| Formula | Space group | Functional | Width of hyperbolic range [eV] | Mean interband ε2 from 800 to 2500 nm |
|---|---|---|---|---|
| monoclinic Mg8CuZn2 | C2/m | r2SCAN | 0.00 | 53 |